Computed values

Within r2SCAN+U, RbFeTi3O8 (Cm, no. 8) is found to have a K0 of 144 GPa.
Zr6N (P-31m, no. 162) was studied in r2SCAN meta-GGA, where its unscreened free-electron (Drude) plasma energy equals 2.49 eV, its minimum principal-axis bare plasma energy ħω_p,min equals 2.36 eV, its lowest plasmon excitation energy equals 16.14 eV, its quasi-static Q_LSPR (−ε1/ε2) at 633 nm equals 0.02, its solar absorptance at zero transmittance equals 41 % and its luminous transmittance of a 10 nm thick film equals 19 %.
Within MACE-MPA-0 (machine-learned potential), RbCd4P2Sb (R-3m, no. 166) is found to have a wavenumber of the lowest-lying optical phonon at the Brillouin zone centre (negative if imaginary) of 34.69 cm⁻¹.
YHfRu2 (P4/mmm, no. 123) was studied in r2SCAN meta-GGA, where its R at λ = 450 nm equals 39 %, its R at λ = 550 nm equals 46 %, its R at λ = 633 nm equals 51 % and its R at λ = 650 nm equals 52 %.
In3Ga3P4As2 (P3m1, no. 156) was studied in HSE06 hybrid DFT, where its calculated bandgap energy equals 0.96 eV.
Within r2SCAN meta-GGA, FePd2 (I4/mmm) is found to have a R at λ = 450 nm of 59 %, a R at λ = 550 nm of 64 %, a R at λ = 633 nm of 66 % and a R at λ = 650 nm of 66 %.
La4Y3MgTe8 (R-3m, no. 166) was studied in r2SCAN+rVV10, where its C_abs/V of a small sphere in water (400–700 nm) equals 17 μm²/μm³ and its C_abs/V of a small sphere in water (700–1350 nm) equals 22 μm²/μm³.
Within r2SCAN + spin-orbit coupling, hole-type charge carriers in ordered In0.2Al0.8Sb (Imm2, no. 44) is found to have a peak relaxation-time-normalized power factor at 300 K of 5.6 ×10¹⁰ W/(m K² s), a peak relaxation-time-normalized power factor at 600 K of 15 ×10¹⁰ W/(m K² s) and a peak relaxation-time-normalized power factor at 900 K of 26 ×10¹⁰ W/(m K² s).
Within r2SCAN meta-GGA, Tl2Ti(IO3)6 (R-3, no. 148) is found to have a root-mean-square displacement of Tl along one axis at 0 K of 0.046 angstrom, a root-mean-square displacement of Ti along one axis at 0 K of 0.043 angstrom, a root-mean-square displacement of I along one axis at 0 K of 0.037 angstrom and a root-mean-square displacement of O along one axis at 0 K of 0.067 angstrom.
Within r2SCAN+rVV10 shifted to the HSE06 gap, PbInNpCl6 (P-31c, no. 163) is found to have a direct absorption edge (α = 1 μm⁻¹) of 4.29 eV, a calculated optical absorption onset relative to Eg of 0.84 eV, a direct absorption edge (α = 10 μm⁻¹) of 4.76 eV, an absorption coefficient at 589 nm from direct transitions of 0.00 per μm and a limiting efficiency of a 0.5-micrometre-thick solar cell based on the direct absorption spectrum of 0.3 %.
Sr3Si5 (Cmcm, no. 63) was studied in r2SCAN meta-GGA, where its atomic volume equals 24.5 Å^3/atom.
The point defect Vac_O in gallium monoxide (P41212, no. 92) (optimal growth conditions for forming the defect) was studied in r2SCAN with HSE06 band edges, where its defect formation enthalpy with the Fermi energy at midgap equals 1.14 eV.